GaS3Te (P2_1/c), at 300 K
functional: r²SCAN+rVV10
third- to second-order force ratio F_3/F_2 in percent at classical thermal displacements: 18
four-phonon share of heat-carrying phonon scattering in per cent: 9
tunnelling contribution as a percentage of thermal conductivity: 14

Tl3Ni/a-SiO2
functional: r²SCAN with HSE06 band edges
remark: a learned potential made the glass; doubtful
φ_Bp: 5.542 eV

F7IrLa (P2_1/c)
functional: DFT (r2SCAN)
one-dimensional r.m.s. amplitude of vibration of lanthanum atoms at 298 K: 0.085 Å
one-dimensional r.m.s. amplitude of vibration of iridium atoms at 298 K: 0.083 Å
one-dimensional r.m.s. amplitude of vibration of fluorine atoms at 298 K: 0.137 Å

La4PdRu2 (Fdd2)
functional: DFT (r2SCAN)
formation enthalpy: -0.41 eV atom⁻¹

PtS4V (P2/m)
functional: DFT (r2SCAN)
net magnetization: 0.17 μ_B/atom

chalcopyrite zinc germanium dinitride
functional: HISS
calculated HISS band gap: 3.87 eV
offset of the lowest direct gap above the band gap calculated with HISS: 0.00 eV
lab value: ZnGeN2 (Pna21): band gap = 3.3 eV (approximate value)

Ho(CO3)(OH) (P2_12_12_1)
functional: DFT (r2SCAN)
electron effective mass along the c axis: 5.6 m0
a-axis electron effective mass: 6.3 m0
electron effective mass along b: 6.7 m0

CsSe4Tl (Cm)
functional: r²SCAN shifted to the HSE06 gap + spin-orbit coupling
optical dielectric constant: 32.3
refractive index n (λ = 589 nm): 3.12
static electronic birefringence: 5.730
birefringence Δn at 589 nm: 2.751
E_onset (direct absorption, α = 1/μm): 0.32 eV